r2SCAN with spin–orbit coupling gives monoclinic C10H19NO in P2_1, no. 4 a spin splitting ΔEVB of 0.00 meV and a magnitude of the conduction-band spin splitting of 0.00 meV.